According to r²SCAN, the 189Os Mössbauer spectrum of Tb3Os [Pnma] has a δ(Os) relative to the ¹⁸⁹Ir source of -2.29 mm/s.
According to r2SCAN+rVV10, the Mössbauer hyperfine parameters of 189Os in OsTl$_2$Cl$_4$F$_2$ [C2/m] has a δ(Os) relative to the ¹⁸⁹Ir source of 0.99 mm/s.
At the r²SCAN level, the Mössbauer hyperfine parameters of 189Os in OsRb$_6$F$_{12}$ [R$\bar{3}$] shows a δ(Os) relative to the ¹⁸⁹Ir source of 0.22 mm/s.
At the r²SCAN level, the Mössbauer hyperfine parameters of 189Os in OsLi$_2$Na$_2$O$_6$ [P$\bar{3}$1m] shows a δ(Os) relative to the ¹⁸⁹Ir source of -2.81 mm/s.